DFT results

* K4Ce3InSe8 (R-3m): r²SCAN+rVV10 energy above hull 44 meV/atom, cohesive energy 4.32 eV/atom, states at Fermi level 0.36 per eV per atom, unenhanced Sommerfeld coefficient 13.6 mJ/(mol K²), density 4.56 g/cm³
* AuSiTe (C2/m): r²SCAN+rVV10 energy above hull 64 meV/atom, cohesive energy 3.70 eV/atom, states at Fermi level 0.29 per eV per atom, unenhanced Sommerfeld coefficient 2.07 mJ/(mol K²), density 8.10 g/cm³, formation energy with spin-orbit coupling 0.009 eV/atom
* Sn3Sb4 (R-3m): r²SCAN+rVV10 energy above hull 19 meV/atom, cohesive energy 3.08 eV/atom, states at Fermi level 0.33 per eV per atom, unenhanced Sommerfeld coefficient 5.46 mJ/(mol K²), density 6.85 g/cm³, formation energy with spin-orbit coupling 0.009 eV/atom
* SrMg2Zn2In2 (R-3m): r²SCAN energy above hull 66 meV/atom, cohesive energy 2.12 eV/atom, states at Fermi level 0.26 per eV per atom, unenhanced Sommerfeld coefficient 4.34 mJ/(mol K²), density 4.87 g/cm³
* WC-type molybdenum monophosphide (MoP): PET-OMAD-S (machine-learned potential) lowest optical phonon at the zone centre (negative if imaginary) 394.6 cm⁻¹, mean linear thermal expansion coefficient at 300 K 6.389 10⁻⁶/K, thermal expansion coefficient across the c axis at 300 K 8.633 10⁻⁶/K, thermal expansion coefficient along the c axis at 300 K 1.900 10⁻⁶/K, mean Grüneisen parameter at 300 K 1.621, heat capacity at constant pressure at 300 K 42.66 J/(mol K)
* SrPd (Cmcm): r²SCAN, harmonic ratio of the lowest phonon gap's upper edge to its lower (1 if there is no gap) by r2SCAN 1, zero-point energy by r2SCAN 17.6 meV per atom, vibrational entropy at 298 K by r2SCAN 92.6 J/(mol K)
* Ta2VC3 (P-3m1): PBEsol+DMFT electronic heat capacity coefficient γ 6.834 mJ/(mol K²)
* double perovskite Ba2CaIrO6: r²SCAN vibrational entropy (50 K) 27 J/(mol K), vibrational entropy (100 K) 83 J/(mol K), vibrational entropy (200 K) 180 J/(mol K), vibrational entropy (298 K) 255 J/(mol K), vibrational entropy (600 K) 410 J/(mol K), vibrational entropy (1000 K) 533 J/(mol K)